Simulation summary

| formula | symmetry | method | result |
|---|---|---|---|
| IrSi$_{2}$Zr | No. 63 | r2SCAN | imaginary part of the interband dielectric function at 0.5 eV 73; imaginary part of the interband dielectric function at 0.75 eV 43; imaginary part of the interband dielectric function at 1 eV 30; imaginary part of the interband dielectric function at 1.25 eV 24; imaginary part of the interband dielectric function at 1.5 eV 25; imaginary part of the interband dielectric function at 2 eV 15 |
| Ca$_{3}$Cu$_{2}$Pd$_{3}$ | No. 63 | r2SCAN | imaginary part of the interband dielectric function at 0.5 eV 65; imaginary part of the interband dielectric function at 0.75 eV 39; imaginary part of the interband dielectric function at 1 eV 22; imaginary part of the interband dielectric function at 1.25 eV 20; imaginary part of the interband dielectric function at 1.5 eV 16; imaginary part of the interband dielectric function at 2 eV 11 |
| MnCuAu2 | I4/mmm | r2SCAN | imaginary part of the interband dielectric function at 3 eV 11; imaginary part of the interband dielectric function at 5 eV 4.7 |
| PtTe$_{2}$ | No. 186 | r2SCAN+rVV10 | imaginary part of the interband dielectric function at 3 eV 13; imaginary part of the interband dielectric function at 5 eV 8.5 |
| AuPd$_{2}$Sr | No. 166 | r2SCAN | imaginary part of the interband dielectric function at 3 eV 9.5; imaginary part of the interband dielectric function at 5 eV 4.7 |
| Au$_{3}$Ca$_{2}$PtSn$_{4}$ | No. 115 | r2SCAN | imaginary part of the interband dielectric function at 0.5 eV 63; imaginary part of the interband dielectric function at 0.75 eV 35; imaginary part of the interband dielectric function at 1 eV 25; imaginary part of the interband dielectric function at 1.25 eV 22; imaginary part of the interband dielectric function at 1.5 eV 12; imaginary part of the interband dielectric function at 2 eV 12 |
| AuIn$_{2}$La$_{3}$ | No. 123 | r2SCAN | imaginary part of the interband dielectric function at 0.5 eV 37; imaginary part of the interband dielectric function at 0.75 eV 34; imaginary part of the interband dielectric function at 1 eV 41; imaginary part of the interband dielectric function at 1.25 eV 34; imaginary part of the interband dielectric function at 1.5 eV 25; imaginary part of the interband dielectric function at 2 eV 22 |
| BiMgPt$_{5}$ | No. 123 | r2SCAN | imaginary part of the interband dielectric function at 0.5 eV 34; imaginary part of the interband dielectric function at 0.75 eV 51; imaginary part of the interband dielectric function at 1 eV 71; imaginary part of the interband dielectric function at 1.25 eV 52; imaginary part of the interband dielectric function at 1.5 eV 43; imaginary part of the interband dielectric function at 2 eV 31 |
| AgAu$_{4}$Cu | No. 12 | r2SCAN | imaginary part of the interband dielectric function at 0.5 eV 48; imaginary part of the interband dielectric function at 0.75 eV 28; imaginary part of the interband dielectric function at 1 eV 12; imaginary part of the interband dielectric function at 1.25 eV 5.3; imaginary part of the interband dielectric function at 1.5 eV 2.8; imaginary part of the interband dielectric function at 2 eV 3.8 |
| Mo$_{2}$Zr Laves phase | - | r2SCAN | imaginary part of the interband dielectric function at 3 eV 22; imaginary part of the interband dielectric function at 5 eV 15 |
| MoReTi | No. 63 | r2SCAN | imaginary part of the interband dielectric function at 0.5 eV 34; imaginary part of the interband dielectric function at 0.75 eV 27; imaginary part of the interband dielectric function at 1 eV 29; imaginary part of the interband dielectric function at 1.25 eV 30; imaginary part of the interband dielectric function at 1.5 eV 32; imaginary part of the interband dielectric function at 2 eV 31 |
| LuMnSi | Pnma | r2SCAN | imaginary part of the interband dielectric function at 3 eV 10; imaginary part of the interband dielectric function at 5 eV 8.0 |
| GaTa$_{2}$V$_{3}$ | No. 166 | r2SCAN | imaginary part of the interband dielectric function at 3 eV 18; imaginary part of the interband dielectric function at 5 eV 12 |
| InS$_{2}$Zr | No. 156 | r2SCAN+rVV10 | imaginary part of the interband dielectric function at 0.5 eV 12; imaginary part of the interband dielectric function at 0.75 eV 19; imaginary part of the interband dielectric function at 1 eV 18; imaginary part of the interband dielectric function at 1.25 eV 5.5; imaginary part of the interband dielectric function at 1.5 eV 2.4; imaginary part of the interband dielectric function at 2 eV 3.6 |
| Au$_{3}$BaBi | No. 12 | r2SCAN+rVV10 | imaginary part of the interband dielectric function at 3 eV 9.3; imaginary part of the interband dielectric function at 5 eV 6.3 |
| ScNiRuAl | Pmmm | r2SCAN | imaginary part of the interband dielectric function at 0.5 eV 55; imaginary part of the interband dielectric function at 0.75 eV 42; imaginary part of the interband dielectric function at 1 eV 33; imaginary part of the interband dielectric function at 1.25 eV 35; imaginary part of the interband dielectric function at 1.5 eV 34; imaginary part of the interband dielectric function at 2 eV 19 |
| BaP$_{2}$Pt | No. 10 | r2SCAN | imaginary part of the interband dielectric function at 3 eV 9.0; imaginary part of the interband dielectric function at 5 eV 7.9 |
| Ni$_{2}$Sc$_{2}$Zn | No. 71 | r2SCAN | imaginary part of the interband dielectric function at 0.5 eV 57; imaginary part of the interband dielectric function at 0.75 eV 41; imaginary part of the interband dielectric function at 1 eV 30; imaginary part of the interband dielectric function at 1.25 eV 25; imaginary part of the interband dielectric function at 1.5 eV 22; imaginary part of the interband dielectric function at 2 eV 18 |
| Si2Te | Cmcm | r2SCAN+rVV10 | imaginary part of the interband dielectric function at 0.5 eV 0.31; imaginary part of the interband dielectric function at 0.75 eV 0.83; imaginary part of the interband dielectric function at 1 eV 0.94; imaginary part of the interband dielectric function at 1.25 eV 1.6; imaginary part of the interband dielectric function at 1.5 eV 1.2; imaginary part of the interband dielectric function at 2 eV 2.0 |
| TaSb2 | C2/m | r2SCAN | imaginary part of the interband dielectric function at 0.5 eV 23; imaginary part of the interband dielectric function at 0.75 eV 20; imaginary part of the interband dielectric function at 1 eV 16; imaginary part of the interband dielectric function at 1.25 eV 15; imaginary part of the interband dielectric function at 1.5 eV 15; imaginary part of the interband dielectric function at 2 eV 19 |
| AlRhZr$_{4}$ | No. 97 | r2SCAN | imaginary part of the interband dielectric function at 3 eV 14; imaginary part of the interband dielectric function at 5 eV 10 |
| AgAs$_{2}$BaCu | No. 119 | r2SCAN | imaginary part of the interband dielectric function at 0.5 eV 13; imaginary part of the interband dielectric function at 0.75 eV 16; imaginary part of the interband dielectric function at 1 eV 17; imaginary part of the interband dielectric function at 1.25 eV 24; imaginary part of the interband dielectric function at 1.5 eV 16; imaginary part of the interband dielectric function at 2 eV 12 |
| ordered Bi$_{2}$Te$_{2.5}$Se$_{0.5}$ | No. 12 | r2SCAN+rVV10 | imaginary part of the interband dielectric function at 0.5 eV 6.3; imaginary part of the interband dielectric function at 0.75 eV 15; imaginary part of the interband dielectric function at 1 eV 21; imaginary part of the interband dielectric function at 1.25 eV 30; imaginary part of the interband dielectric function at 1.5 eV 28; imaginary part of the interband dielectric function at 2 eV 23 |
| IrMg$_{2}$Rh$_{9}$ | No. 123 | r2SCAN | imaginary part of the interband dielectric function at 0.5 eV 181; imaginary part of the interband dielectric function at 0.75 eV 108; imaginary part of the interband dielectric function at 1 eV 84; imaginary part of the interband dielectric function at 1.25 eV 68; imaginary part of the interband dielectric function at 1.5 eV 50; imaginary part of the interband dielectric function at 2 eV 29 |
| AgRuY$_{3}$ | No. 12 | r2SCAN | imaginary part of the interband dielectric function at 0.5 eV 64; imaginary part of the interband dielectric function at 0.75 eV 44; imaginary part of the interband dielectric function at 1 eV 33; imaginary part of the interband dielectric function at 1.25 eV 28; imaginary part of the interband dielectric function at 1.5 eV 25; imaginary part of the interband dielectric function at 2 eV 17 |
| GaMnRu$_{2}$ | No. 123 | r2SCAN | imaginary part of the interband dielectric function at 0.5 eV 32; imaginary part of the interband dielectric function at 0.75 eV 46; imaginary part of the interband dielectric function at 1 eV 42; imaginary part of the interband dielectric function at 1.25 eV 45; imaginary part of the interband dielectric function at 1.5 eV 37; imaginary part of the interband dielectric function at 2 eV 26 |
| CoNi4Pd3 | I4/mmm | r2SCAN | imaginary part of the interband dielectric function at 0.5 eV 114; imaginary part of the interband dielectric function at 0.75 eV 47; imaginary part of the interband dielectric function at 1 eV 41; imaginary part of the interband dielectric function at 1.25 eV 38; imaginary part of the interband dielectric function at 1.5 eV 34; imaginary part of the interband dielectric function at 2 eV 18 |
| Ca5Au6 | Immm | r2SCAN | imaginary part of the interband dielectric function at 0.5 eV 53; imaginary part of the interband dielectric function at 0.75 eV 26; imaginary part of the interband dielectric function at 1 eV 13; imaginary part of the interband dielectric function at 1.25 eV 8.3; imaginary part of the interband dielectric function at 1.5 eV 6.9; imaginary part of the interband dielectric function at 2 eV 9.0 |
| Mg$_{2}$SiSrZn | No. 107 | r2SCAN | imaginary part of the interband dielectric function at 0.5 eV 11; imaginary part of the interband dielectric function at 0.75 eV 8.3; imaginary part of the interband dielectric function at 1 eV 11; imaginary part of the interband dielectric function at 1.25 eV 9.0; imaginary part of the interband dielectric function at 1.5 eV 16; imaginary part of the interband dielectric function at 2 eV 26 |
| N$_{6}$W$_{2}$Y$_{3}$ | No. 139 | r2SCAN | imaginary part of the interband dielectric function at 3 eV 7.7; imaginary part of the interband dielectric function at 5 eV 9.4 |
| Mg$_{2}$Pd$_{9}$Sc | No. 123 | r2SCAN | imaginary part of the interband dielectric function at 0.5 eV 56; imaginary part of the interband dielectric function at 0.75 eV 32; imaginary part of the interband dielectric function at 1 eV 20; imaginary part of the interband dielectric function at 1.25 eV 17; imaginary part of the interband dielectric function at 1.5 eV 17; imaginary part of the interband dielectric function at 2 eV 22 |
| GeNb$_{2}$Ta | No. 82 | r2SCAN | imaginary part of the interband dielectric function at 3 eV 18; imaginary part of the interband dielectric function at 5 eV 12 |